Calculated properties

| Crystal | Symmetry | Functional | Spectral reflectance R(λ) at 450 nm [%] | Spectral reflectance R(λ) at 550 nm [%] | Spectral reflectance R(λ) at 633 nm [%] | Spectral reflectance R(λ) at 650 nm [%] |
|---|---|---|---|---|---|---|
| cubic InAgCs₂At₆ | Fm3̄m, No. 225 | r2SCAN+rVV10 | 19 | 14 | 15 | 16 |
| tetragonal ordered Ga₀.₅Al₀.₅Bi | I4̄2d, No. 122 | r2SCAN+rVV10 | 39 | 38 | 44 | 45 |